Simulation summary

* YRh2GeSi (space group P4/nmm): r²SCAN elastic constant C11 232 GPa, elastic constant C12 115 GPa, elastic constant C13 135 GPa, elastic constant C33 222 GPa, elastic constant C44 57.6 GPa, elastic constant C66 65.9 GPa
* Ca6BiO8 (space group Fm-3m): r²SCAN elastic constant C11 186 GPa, elastic constant C12 56.9 GPa, elastic constant C44 63.8 GPa
* Mo2TeSe3 (space group P3m1): r2SCAN+rVV10 elastic constant C11 170 GPa, elastic constant C12 40.9 GPa, elastic constant C13 11.7 GPa, elastic constant C33 48.6 GPa, elastic constant C44 16.2 GPa, elastic constant C14 0.1 GPa
* MgAuAl (space group Pnma): r²SCAN elastic constant C11 114 GPa, elastic constant C12 75.2 GPa, elastic constant C13 66.6 GPa, elastic constant C22 126 GPa, elastic constant C23 92.8 GPa, elastic constant C33 148 GPa
* LaYFe2Ge4 (space group Pm): r²SCAN elastic constant C11 161 GPa, elastic constant C12 54.6 GPa, elastic constant C13 50.9 GPa, elastic constant C22 138 GPa, elastic constant C23 65.1 GPa, elastic constant C33 156 GPa
* MgRh5In4 (space group P4/mmm): r²SCAN elastic constant C11 234 GPa, elastic constant C12 128 GPa, elastic constant C13 121 GPa, elastic constant C33 246 GPa, elastic constant C44 88.2 GPa, elastic constant C66 91.5 GPa
* LaTa6Sn6 (space group P6/mmm): r²SCAN elastic constant C11 269 GPa, elastic constant C12 85.9 GPa, elastic constant C13 66.6 GPa, elastic constant C33 268 GPa, elastic constant C44 82.2 GPa
* TiTe (titanium(II) telluride) (space group P4/nmm): r2SCAN+rVV10 elastic constant C11 158 GPa, elastic constant C12 46.7 GPa, elastic constant C13 19.5 GPa, elastic constant C33 46.9 GPa, elastic constant C44 20.8 GPa, elastic constant C66 78.3 GPa
* layered perovskite Ca3Ti2O7: r²SCAN elastic constant C44 85.4 GPa, elastic constant C55 90.9 GPa, elastic constant C66 92.2 GPa
* EuAuSb (space group P6_3/mmc): r2SCAN+rVV10 elastic constant C11 138 GPa, elastic constant C12 69.3 GPa, elastic constant C13 31.9 GPa, elastic constant C33 62.9 GPa, elastic constant C44 29.4 GPa
* GdPdCd (space group P-62m): r²SCAN elastic constant C11 121 GPa, elastic constant C12 72.2 GPa, elastic constant C13 75.5 GPa, elastic constant C33 99.8 GPa, elastic constant C44 38.2 GPa
* Ba2Ag2Ga (space group C2/m): r²SCAN elastic constant C46 0.0 GPa
* Na2Zn2Si2O7 (space group Ama2): r²SCAN elastic constant C44 37.0 GPa, elastic constant C55 38.3 GPa, elastic constant C66 32.3 GPa
* BaIn3Sn2 (space group C2/m): r²SCAN elastic constant C46 3.0 GPa
* La2Fe9Al (space group Cmmm): r²SCAN elastic constant C11 118 GPa, elastic constant C12 48.0 GPa, elastic constant C13 103 GPa, elastic constant C22 152 GPa, elastic constant C23 82.9 GPa, elastic constant C33 170 GPa
* V11FeB8 (space group P2/m): r²SCAN elastic constant C11 566 GPa, elastic constant C12 147 GPa, elastic constant C13 100 GPa, elastic constant C22 474 GPa, elastic constant C23 145 GPa, elastic constant C33 563 GPa